DFT results

GGA-PBEsol gives hexagonal LaGdNi$_{4}$Ga$_{2}$ (P-6m2) a unit cell volume of 135.2 Å³ and a number of atoms in the cell of 8.
GGA-PBEsol gives hexagonal VTiGe (P-62m) a unit cell volume of 133.1 Å³ and a number of formula units Z of 3.
GGA-PBE predicts that cubic CaZn$_{3}$O$_{4}$ (P-43m) has a unit cell volume of 108.4 Å³ and a number of atoms in the cell of 8.
r²SCAN gives monoclinic HfAg$_{2}$In (P2/m) (remark: doubtful) a unit cell volume (Z = 1) of 79.78 Å³.
r²SCAN gives triclinic Au$_{2}$In$_{7}$Sn (P1) a unit cell volume (Z = 1) of 249.5 Å³.
GGA-PBE predicts that cubic AgLi$_{2}$Sb (Fm-3m) (remark: doubtful: the cell's symmetry or starting geometry may have kept it from a lower structure) has a unit cell volume of 285.6 Å³ and a number of formula units Z of 4.
GGA-PBE gives alpha-NaAlO2 (R-3m) a unit cell volume (hexagonal axes) of 117.1 Å³ and a number of formula units Z of 3.
HSEsol predicts that orthorhombic Fe$_{3}$Se (Cmcm) has a unit cell volume of 223.6 Å³, a number of atoms in the cell of 16 and a volume per atom of 13.97 Å³.
r²SCAN+U gives CoInO3 (P21/m) a unit cell volume (20 atoms) of 222.4 Å³.
r²SCAN predicts that tetragonal YScNi (P4/mbm) has a unit cell volume of 257.8 Å³, a number of formula units Z of 4 and a volume per atom of 21.48 Å³.
r²SCAN gives cubic LiCuAl$_{6}$ (Fm-3m) a unit cell volume (Z = 4) of 489.0 Å³.
r²SCAN+rVV10 predicts that monoclinic Rh$_{5}$Bi$_{8}$ (P2/m) has a unit cell volume of 309.7 Å³ and a number of atoms in the cell of 13.
HSE06 predicts that CuLi2IrH6 (P-3m1) has a unit cell volume (10 atoms) of 97.67 Å³ and a volume per atom of 9.767 Å³.
r²SCAN gives orthorhombic Zr$_{2}$Co$_{3}$Ge$_{4}$ (Cmce) a unit cell volume of 521.3 Å³ and a number of formula units Z of 4.
MACE-MPA-0 (machine-learned potential) gives orthorhombic MgNb$_{2}$O$_{6}$ (Cmmm) a unit cell volume (36 atoms) of 433.2 Å³.
r²SCAN gives tetragonal Al$_{2}$Pt (I4/mcm) a unit cell volume (Z = 4) of 192.5 Å³.